Computed values

When K$_2$Tm(CO$_3$)(PO$_4$) [P2$_1$/m] is calculated with HSE06 (remark: 4f levels left out), the calculated energy band gap is 6.3 eV.

We ran HSE06 on RbGdMnTe$_3$ [Cmcm] and found that its calculated energy band gap is 2.2 eV.

In the lab, Pb0.8Sn0.2Te (alloy, Fm-3m) shows a band gap of 0.21 eV (300 K, p-type, electrolyte contact, near-surface region, capacitance-voltage extrapolation). When Pb$_4$SnTe$_5$ [R$\bar{3}$m] is calculated with HSE06, the calculated energy band gap is 0.9 eV.

We ran HSEsol on BeZnSnGeP4 [C2] and found that its calculated energy band gap is 1.7 eV.

When Ti$_2$Zn$_5$Sn [Pbam] is calculated with r2SCAN, the calculated energy band gap is 0.0 eV.

In the lab, CsDyZnTe3 (Cmcm) shows a band gap of 2.12 eV (orthorhombic, approximate). We ran HSE06+D3 on CsDyZnTe$_3$ [Cmcm] (remark: 4f levels left out) and found that its calculated energy band gap is 1.9 eV.

We ran optB86b-vdW on δ-NH$_4$Br and found that its calculated energy band gap is 4.2 eV.

When C$_4$H$_6$Mn$_2$O$_6$ [P2$_1$/c] is calculated with r²SCAN+U+rVV10, the calculated energy band gap is 3.5 eV.